First-principles data

AsP$_{5}$ (Cm), self-trapped hole (STH)
functional: r2SCAN+rVV10
remark: no self-trapped carrier was found
self-trapping energy: 0.00 eV

Ga3AlP4 (P-43m), self-trapped electron
functional: r2SCAN
remark: no self-trapped carrier was found
self-trapping energy: 0.00 eV